First-principles data

We ran PBEsol+DMFT at 600 K on Na2MnFeO4 [P2/m, No. 10] (double counting: following, kelvin: 600) and found that its relative spectral weight of the magnetic ions at the poorer edge of that gap is 30 %.